DFT results

Crystal; Symmetry; Case; Theory; E_vac − EF [eV]
(110) Fe₅Pt₄Pd surface; #10; thickness t = 6.9 Å; r²SCAN; 4.60
(100) HfAgGe₂ surface; #129; thickness t = 7.7 Å; rev-vdW-DF2; 4.72